First-principles data

GeSbTe (space group P-3m1) by r²SCAN+rVV10 → volume 29.8 Å³ per atom
double perovskite NiMoBa2O6 by HSE06 hybrid DFT (remark: not the ground state) → computed band gap 3.48 eV
monoclinic NaGdMg2B8F32 (space group C2/m) by r²SCAN+rVV10 → volume 11.5 Å³ per atom
orthorhombic Zn2NCl (space group Pna21) by r2SCAN meta-GGA → electron Frohlich coupling 2.17, electron polaron binding 56 meV, electron polaron mass 0.43 m_e, hole Frohlich coupling 5.50, mean longitudinal polar phonon 25 meV
orthorhombic La2O5C (space group Ama2) by r2SCAN meta-GGA → energy above hull 23 meV/atom, cohesive energy 6.74 eV/atom, density 5.33 g/cm³
CdAs2 (space group P41212) by r²SCAN+rVV10 → mean phonon frequency (Cd) 100 cm-1, mean phonon frequency (As) 174 cm-1
rhombohedral Ba6Mg7 intermetallic (space group R-3m) by r2SCAN meta-GGA → density 3.26 g/cm³, energy above competing phases 57 meV/atom, cohesive energy 1.88 eV/atom, states at Fermi level 1.10 per eV per atom
rhombohedral TlLuPo2 (space group R-3m) by WC (remark: doubtful: it includes the strain energy of another functional's geometry) → formation energy -0.71 eV per atom
rhombohedral AgAl4 intermetallic (space group R-3m), uniaxial [11-20] strain of -2% by EAM (force field) → volume 16.5 Å³ per atom
orthorhombic holmium chromium oxide (HoCrO3) (space group Pnma), for T = 300 K by r²SCAN+U → frequency below which heat is carried in 100 nm grains (50%) 79 cm-1, frequency below which heat is carried in 100 nm grains (90%) 300 cm-1
Ag2CdSnSe2S2 (space group Fmm2), N on Se's site, in the growth that favours it most by r²SCAN+rVV10 with HSE06 band edges → formation energy with Fermi level at valence band top (charge +1) 4.23 eV, formation energy with Fermi level at valence band top (charge 0) 3.53 eV, formation energy with Fermi level at valence band top (charge -1) 4.14 eV
tetragonal hafnium zirconium carbide (Hf4ZrC4) (space group I4/m) by r2SCAN meta-GGA → elastic constant (C11) 402 GPa, elastic constant (C12) 88.8 GPa, elastic constant (C13) 93.1 GPa, elastic constant (C33) 462 GPa, elastic constant (C44) 143 GPa, elastic constant (C66) 149 GPa
rhombohedral titanium tantalum chromium nitride (TiTa2CrN4) (space group R3m) by DFT (PBEsol) → density of states within about 0.2 eV of the Fermi level 0.444 states/eV per atom, spin polarisation near the Fermi level 0.21 %, largest spin moment on one atom 1.860 μB
orthorhombic tantalum telluride (TaTe5) (space group Cmcm), two-dimensional structure, 1-layer-thick film by r²SCAN+D3(BJ) → cleavage energy 0.33 J/m²
HfSiS (001) grown on MnPt (001) by r²SCAN+rVV10 → work of separation 1.66 J/m², shortest distance across 2.30 Å, contact potential -0.35 eV
orthorhombic La5YGa6 intermetallic (space group Cmmm) by r2SCAN meta-GGA → shear modulus 31.0 GPa, Young's modulus 79.0 GPa, Poisson ratio 0.27, density 6.37 g/cm³, hydrostatic bulk modulus 58.0 GPa, universal anisotropy index 1.2